Computed values

Sc4Pd2CuAg in R-3m by DFT-r2SCAN → density of electronic states at εF 0.70 per eV per atom
In3Ga3AlAs7 in R3m by DFT-HSE06 → computed Eg^dir 0.657 eV
K2SrNi(NO2)6 in Fm-3 by r²SCAN+U → total magnetic moment per atom 0.09 μB/atom
BiHfSnO6 in P42nm by DFT-r2SCAN → main component Vzz of the EFG tensor at Bi 14.0 ×10²¹ V/m², (Vxx − Vyy)/Vzz at the Bi site 0.12, absolute value of the nuclear quadrupole coupling constant of bismuth 143 MHz, max. NQR freq. (Bi) 23.8 MHz, main component Vzz of the EFG tensor at Hf 13.8 ×10²¹ V/m², (Vxx − Vyy)/Vzz at the Hf site 0.41